Computed values

* BeMnBaAs2 (P4/nmm, No. 129): r2SCAN+rVV10 magnetic moment per formula unit 0.00 μB
* SrNa4SI4 (Pmmn, No. 59): r²SCAN magnetic moment per formula unit 0.00 μB
* AlMn5V4 (P4/m, No. 83): r²SCAN total spin moment per formula unit 4.20 μB
* InSc15Mg8O32 (R-3m, No. 166): PBE0 net magnetic moment 0.00 μB per formula unit
* Au4MnHf (C2/m, No. 12): LDA net moment 4.17 μB/formula unit
* CePaC2 (R-3m): HSE (remark: the magnetic order is undecided) total magnetic moment per formula unit 1.01 μB
* TaCoBa4O8 (Cmmm, No. 65): PBE+U total magnetic moment per formula unit 0.00 μB
* SnZnCu2Te2Se2 (C2, No. 5): r²SCAN total magnetic moment 0.00 μB per formula unit
* Fe19Th5P12 (C2/m, No. 12): r²SCAN total magnetic moment 0.00 μB/formula unit
* BaMnSnBi (I4/mmm): r2SCAN+rVV10 net moment per formula unit 0.00 μB
* PtCo2Fe (Pmmm, No. 47): GGA-PBE (remark: another spin order may be lower) magnetic moment 6.30 μB/formula unit
* filled skutterudite CeFe4P12 (Im-3): r2SCAN+rVV10 net magnetic moment 0.00 μB/formula unit
* Fe4NiZnO8 (R3m, No. 160): LAK magnetic moment 22.00 μB/formula unit
* Sn2Cs2O3 (R-3m, No. 166): r²SCAN magnetic moment 0.00 μB/formula unit
* Pu3CrLi3S8 (R-3m, No. 166): r²SCAN total spin moment 0.00 μB per formula unit
* 1T-hafnium(IV) sulfide: r2SCAN+rVV10 net magnetisation 0.00 μB per formula unit
* CoMnCaC2 (I-4m2, No. 119): r²SCAN total spin moment per formula unit 0.00 μB
* InHgCu4 (F-43m, No. 216): r²SCAN net moment per formula unit 0.00 μB
* CuMgBeAlS4 (I-4): r²SCAN total magnetic moment 0.00 μB/formula unit
* CuRh4 (R-3m, No. 166): r²SCAN total spin moment per formula unit 0.00 μB
* Co9Si4B2 (I-42m, No. 121): r²SCAN net magnetic moment per f.u. 6.37 μ_B
* SnRhLu (P-62m, No. 189): r²SCAN net moment 0.00 μB/formula unit
* V2CoNiIr2Al2 (P-4m2): r²SCAN net moment per formula unit 4.1 μB
* K3SrF5 (Cmcm): r²SCAN total magnetic moment 0.00 μB/formula unit